According to LDA, Se4 Sn3 Sr1 in Pm-3m (remark: doubtful) has an E$_{mix}$ (ref. SnSe and SrSe, both Fm-3m) of 18.82 meV/atom.